Simulation summary

We ran r²SCAN + spin-orbit coupling on valence-band holes in Ba(SCN)Cl (P2₁/m) and found that its S (900 K, doping 1e+18 cm⁻³) is 816 μV K⁻¹, its S (900 K, doping 1e+19 cm⁻³) is 618 μV K⁻¹, its S (900 K, doping 1e+20 cm⁻³) is 420 μV K⁻¹ and its S (900 K, doping 1e+21 cm⁻³) is 222 μV K⁻¹.
We ran HSE06 + spin-orbit coupling on electrons in the conduction band of SrCaMgSbP (Cmc2₁) and found that its S (900 K, doping 1e+18 cm⁻³) is -557 μV K⁻¹, its S (900 K, doping 1e+19 cm⁻³) is -361 μV K⁻¹, its S (900 K, doping 1e+20 cm⁻³) is -184 μV K⁻¹ and its S (900 K, doping 1e+21 cm⁻³) is -77 μV K⁻¹.
We ran HSE06 + spin-orbit coupling on electrons in the conduction band of Ba₆ZrO₈ (Fm-3m) and found that its S (900 K, doping 1e+18 cm⁻³) is -689 μV K⁻¹, its S (900 K, doping 1e+19 cm⁻³) is -492 μV K⁻¹, its S (900 K, doping 1e+20 cm⁻³) is -303 μV K⁻¹ and its S (900 K, doping 1e+21 cm⁻³) is -146 μV K⁻¹.
When valence-band holes in RbBe₂(BO₃)F₂ (RBBF) (R32) is calculated with r²SCAN + spin-orbit coupling, the S (900 K, doping 1e+18 cm⁻³) is 834 μV K⁻¹, the S (900 K, doping 1e+19 cm⁻³) is 636 μV K⁻¹, the S (900 K, doping 1e+20 cm⁻³) is 438 μV K⁻¹ and the S (900 K, doping 1e+21 cm⁻³) is 242 μV K⁻¹.
When valence-band holes in BaMg(SeO₄)₂ (R-3) is calculated with r²SCAN + spin-orbit coupling (remark: The holes are so heavy that they may hop rather than move in bands, which the calculation assumes), the S (900 K, doping 1e+18 cm⁻³) is 890 μV K⁻¹, the S (900 K, doping 1e+19 cm⁻³) is 691 μV K⁻¹, the S (900 K, doping 1e+20 cm⁻³) is 493 μV K⁻¹ and the S (900 K, doping 1e+21 cm⁻³) is 296 μV K⁻¹.
When holes in BaCaCr2O8 (P-3m1) is calculated with r²SCAN + spin-orbit coupling, the S (900 K, doping 1e+18 cm⁻³) is 782 μV K⁻¹, the S (900 K, doping 1e+19 cm⁻³) is 583 μV K⁻¹, the S (900 K, doping 1e+20 cm⁻³) is 385 μV K⁻¹ and the S (900 K, doping 1e+21 cm⁻³) is 190 μV K⁻¹.
When electrons in the conduction band of Ba₂Cu₂ThS₅ (C2/m) is calculated with HSE06 + spin-orbit coupling, the S (900 K, doping 1e+18 cm⁻³) is -579 μV K⁻¹, the S (900 K, doping 1e+19 cm⁻³) is -382 μV K⁻¹, the S (900 K, doping 1e+20 cm⁻³) is -194 μV K⁻¹ and the S (900 K, doping 1e+21 cm⁻³) is -49 μV K⁻¹.
When electrons in AgNbO(SeO3)2 (Cmcm) is calculated with r²SCAN + spin-orbit coupling, the S (900 K, doping 1e+18 cm⁻³) is -784 μV K⁻¹, the S (900 K, doping 1e+19 cm⁻³) is -586 μV K⁻¹, the S (900 K, doping 1e+20 cm⁻³) is -389 μV K⁻¹ and the S (900 K, doping 1e+21 cm⁻³) is -196 μV K⁻¹.
We ran r²SCAN + spin-orbit coupling on valence-band holes in ordered BaTe₀.₂Se₀.₈ (Immm) and found that its S (900 K, doping 1e+18 cm⁻³) is 699 μV K⁻¹, its S (900 K, doping 1e+19 cm⁻³) is 501 μV K⁻¹, its S (900 K, doping 1e+20 cm⁻³) is 306 μV K⁻¹ and its S (900 K, doping 1e+21 cm⁻³) is 129 μV K⁻¹.
When electrons in the conduction band of ordered Ga₀.₅Al₀.₅BO₃ (R-3) is calculated with HSE06 + spin-orbit coupling, the S (900 K, doping 1e+18 cm⁻³) is -659 μV K⁻¹, the S (900 K, doping 1e+19 cm⁻³) is -461 μV K⁻¹, the S (900 K, doping 1e+20 cm⁻³) is -265 μV K⁻¹ and the S (900 K, doping 1e+21 cm⁻³) is -93 μV K⁻¹.
We ran r²SCAN + spin-orbit coupling on electrons in the conduction band of C₆H₆N₄O₃Pb (P-1) (remark: The electrons are so heavy that they may hop rather than move in bands, which the calculation assumes) and found that its S (900 K, doping 1e+18 cm⁻³) is -758 μV K⁻¹, its S (900 K, doping 1e+19 cm⁻³) is -559 μV K⁻¹, its S (900 K, doping 1e+20 cm⁻³) is -360 μV K⁻¹ and its S (900 K, doping 1e+21 cm⁻³) is -148 μV K⁻¹.
When holes in Ag3SbS3 (P21/c) is calculated with HSE06 + spin-orbit coupling, the S (900 K, doping 1e+18 cm⁻³) is 745 μV K⁻¹, the S (900 K, doping 1e+19 cm⁻³) is 546 μV K⁻¹, the S (900 K, doping 1e+20 cm⁻³) is 349 μV K⁻¹ and the S (900 K, doping 1e+21 cm⁻³) is 158 μV K⁻¹.
When valence-band holes in Sr₃SnTe₄ (P4/mmm) is calculated with r²SCAN + spin-orbit coupling (remark: The undoped crystal's own electrons and holes change the coefficient by 10 μV/K or more up to 10¹⁸ per cm³ at 900 K, and the second set's often at heavier doping and lower temperature too. Those values hang on the gap, and on giving electrons and holes the same relaxation time. r2SCAN usually makes a gap too narrow. HSE06 gives these bands a gap of 1.06 eV), the S (900 K, doping 1e+18 cm⁻³) is 463 μV K⁻¹, the S (900 K, doping 1e+19 cm⁻³) is 344 μV K⁻¹, the S (900 K, doping 1e+20 cm⁻³) is 172 μV K⁻¹ and the S (900 K, doping 1e+21 cm⁻³) is 83 μV K⁻¹.
We ran HSE06 + spin-orbit coupling on electrons in the conduction band of Ag₂CdSiTe₃Se (Cm) and found that its S (900 K, doping 1e+18 cm⁻³) is -415 μV K⁻¹, its S (900 K, doping 1e+19 cm⁻³) is -237 μV K⁻¹ and its S (900 K, doping 1e+20 cm⁻³) is -129 μV K⁻¹.
When valence-band holes in Ti₂ReB₂ (P4/mbm) is calculated with HSE06 + spin-orbit coupling, the S (900 K, doping 1e+18 cm⁻³) is 16 μV K⁻¹, the S (900 K, doping 1e+19 cm⁻³) is 16 μV K⁻¹, the S (900 K, doping 1e+20 cm⁻³) is 16 μV K⁻¹ and the S (900 K, doping 1e+21 cm⁻³) is 16 μV K⁻¹.
We ran r²SCAN + spin-orbit coupling on valence-band holes in MgAu₂F₈ (P2₁/c) (remark: The holes are so heavy that they may hop rather than move in bands, which the calculation assumes) and found that its S (900 K, doping 1e+18 cm⁻³) is 876 μV K⁻¹, its S (900 K, doping 1e+19 cm⁻³) is 678 μV K⁻¹, its S (900 K, doping 1e+20 cm⁻³) is 479 μV K⁻¹ and its S (900 K, doping 1e+21 cm⁻³) is 279 μV K⁻¹.
When electrons in the conduction band of Na₂PdF₄ (P2₁/c) is calculated with r²SCAN + spin-orbit coupling (remark: The undoped crystal's own electrons and holes change the coefficient by 10 μV/K or more up to 10¹⁸ per cm³ at 900 K, and the second set's often at heavier doping and lower temperature too. Those values hang on the gap, and on giving electrons and holes the same relaxation time. r2SCAN usually makes a gap too narrow. HSE06 gives these bands a gap of 3.62 eV; The electrons are so heavy that they may hop rather than move in bands, which the calculation assumes), the S (900 K, doping 1e+18 cm⁻³) is -766 μV K⁻¹, the S (900 K, doping 1e+19 cm⁻³) is -667 μV K⁻¹, the S (900 K, doping 1e+20 cm⁻³) is -469 μV K⁻¹ and the S (900 K, doping 1e+21 cm⁻³) is -267 μV K⁻¹.
When electrons in As2Se2S (C2/m) is calculated with r²SCAN + spin-orbit coupling (remark: The undoped crystal's own electrons and holes change the coefficient by 10 μV/K or more up to 10¹⁸ per cm³ at 900 K, and the second set's often at heavier doping and lower temperature too. Those values hang on the gap, and on giving electrons and holes the same relaxation time. r2SCAN usually makes a gap too narrow. HSE06 gives these bands a gap of 1.18 eV), the S (900 K, doping 1e+18 cm⁻³) is -483 μV K⁻¹, the S (900 K, doping 1e+19 cm⁻³) is -371 μV K⁻¹, the S (900 K, doping 1e+20 cm⁻³) is -193 μV K⁻¹ and the S (900 K, doping 1e+21 cm⁻³) is -79 μV K⁻¹.
When electrons in the conduction band of Rb₂TiBr₆ (rubidium hexabromotitanate(IV)) (Fm-3m) is calculated with r²SCAN + spin-orbit coupling (remark: The undoped crystal's own electrons and holes change the coefficient by 10 μV/K or more up to 10¹⁸ per cm³ at 900 K, and the second set's often at heavier doping and lower temperature too. Those values hang on the gap, and on giving electrons and holes the same relaxation time. r2SCAN usually makes a gap too narrow. HSE06 gives these bands a gap of 2.51 eV), the S (900 K, doping 1e+18 cm⁻³) is -803 μV K⁻¹, the S (900 K, doping 1e+19 cm⁻³) is -620 μV K⁻¹, the S (900 K, doping 1e+20 cm⁻³) is -422 μV K⁻¹ and the S (900 K, doping 1e+21 cm⁻³) is -223 μV K⁻¹.
We ran HSE06 + spin-orbit coupling on electrons in the conduction band of TlBe₂F₅ (C2/c) and found that its S (900 K, doping 1e+18 cm⁻³) is -609 μV K⁻¹, its S (900 K, doping 1e+19 cm⁻³) is -411 μV K⁻¹ and its S (900 K, doping 1e+20 cm⁻³) is -218 μV K⁻¹.
We ran r²SCAN + spin-orbit coupling on electrons in the conduction band of LaYO₂Se (P2₁/m) and found that its S (900 K, doping 1e+18 cm⁻³) is -709 μV K⁻¹, its S (900 K, doping 1e+19 cm⁻³) is -511 μV K⁻¹, its S (900 K, doping 1e+20 cm⁻³) is -316 μV K⁻¹ and its S (900 K, doping 1e+21 cm⁻³) is -142 μV K⁻¹.
When electrons in the conduction band of BaZn(BO₃)F (P-6) is calculated with r²SCAN + spin-orbit coupling, the S (900 K, doping 1e+18 cm⁻³) is -549 μV K⁻¹, the S (900 K, doping 1e+19 cm⁻³) is -352 μV K⁻¹ and the S (900 K, doping 1e+20 cm⁻³) is -168 μV K⁻¹.
When electrons in the conduction band of Ba₂Si₃O₈ (dibarium trisilicate) (P2₁) is calculated with HSE06 + spin-orbit coupling, the S (900 K, doping 1e+18 cm⁻³) is -534 μV K⁻¹, the S (900 K, doping 1e+19 cm⁻³) is -337 μV K⁻¹ and the S (900 K, doping 1e+20 cm⁻³) is -150 μV K⁻¹.
When valence-band holes in Te₂SO₇ (Pmn2₁) is calculated with HSE06 + spin-orbit coupling, the S (900 K, doping 1e+18 cm⁻³) is 729 μV K⁻¹, the S (900 K, doping 1e+19 cm⁻³) is 531 μV K⁻¹, the S (900 K, doping 1e+20 cm⁻³) is 333 μV K⁻¹ and the S (900 K, doping 1e+21 cm⁻³) is 139 μV K⁻¹.
We ran r²SCAN + spin-orbit coupling on valence-band holes in Mg₇Si₈O₂₂(O₂) (C2/m) (remark: The holes are so heavy that they may hop rather than move in bands, which the calculation assumes) and found that its S (900 K, doping 1e+18 cm⁻³) is 724 μV K⁻¹, its S (900 K, doping 1e+19 cm⁻³) is 526 μV K⁻¹, its S (900 K, doping 1e+20 cm⁻³) is 326 μV K⁻¹ and its S (900 K, doping 1e+21 cm⁻³) is 108 μV K⁻¹.
When electrons in the conduction band of PdAl (P2₁3) is calculated with HSE06 + spin-orbit coupling, the S (900 K, doping 1e+18 cm⁻³) is 33 μV K⁻¹, the S (900 K, doping 1e+19 cm⁻³) is 33 μV K⁻¹, the S (900 K, doping 1e+20 cm⁻³) is 33 μV K⁻¹ and the S (900 K, doping 1e+21 cm⁻³) is 28 μV K⁻¹.
We ran r²SCAN + spin-orbit coupling on electrons in the conduction band of ZrC₅H₅Br₃ (cyclopentadienylzirconium tribromide) (P-1) (remark: The electrons are so heavy that they may hop rather than move in bands, which the calculation assumes) and found that its S (900 K, doping 1e+18 cm⁻³) is -790 μV K⁻¹, its S (900 K, doping 1e+19 cm⁻³) is -592 μV K⁻¹, its S (900 K, doping 1e+20 cm⁻³) is -392 μV K⁻¹ and its S (900 K, doping 1e+21 cm⁻³) is -187 μV K⁻¹.
When electrons in the conduction band of NbOI₃ (niobium oxytriiodide) (C2) is calculated with HSE06 + spin-orbit coupling, the S (900 K, doping 1e+18 cm⁻³) is -700 μV K⁻¹, the S (900 K, doping 1e+19 cm⁻³) is -563 μV K⁻¹, the S (900 K, doping 1e+20 cm⁻³) is -365 μV K⁻¹ and the S (900 K, doping 1e+21 cm⁻³) is -162 μV K⁻¹.
We ran r²SCAN + spin-orbit coupling on valence-band holes in Ga₂GeO₅ (Cmcm) and found that its S (900 K, doping 1e+18 cm⁻³) is 814 μV K⁻¹, its S (900 K, doping 1e+19 cm⁻³) is 615 μV K⁻¹, its S (900 K, doping 1e+20 cm⁻³) is 418 μV K⁻¹ and its S (900 K, doping 1e+21 cm⁻³) is 226 μV K⁻¹.
We ran HSE06 + spin-orbit coupling on electrons in SnGe3S4 (Pm) and found that its S (900 K, doping 1e+18 cm⁻³) is -663 μV K⁻¹, its S (900 K, doping 1e+19 cm⁻³) is -466 μV K⁻¹, its S (900 K, doping 1e+20 cm⁻³) is -272 μV K⁻¹ and its S (900 K, doping 1e+21 cm⁻³) is -114 μV K⁻¹.
We ran HSE06 + spin-orbit coupling on electrons in the conduction band of AgHg₂BS₄ (Pmn2₁) and found that its S (900 K, doping 1e+18 cm⁻³) is -416 μV K⁻¹, its S (900 K, doping 1e+19 cm⁻³) is -226 μV K⁻¹ and its S (900 K, doping 1e+20 cm⁻³) is -82 μV K⁻¹.
We ran r²SCAN + spin-orbit coupling on valence-band holes in Sr₂LaTaN₄ (Pmn2₁) and found that its S (900 K, doping 1e+18 cm⁻³) is 763 μV K⁻¹, its S (900 K, doping 1e+19 cm⁻³) is 565 μV K⁻¹, its S (900 K, doping 1e+20 cm⁻³) is 367 μV K⁻¹ and its S (900 K, doping 1e+21 cm⁻³) is 179 μV K⁻¹.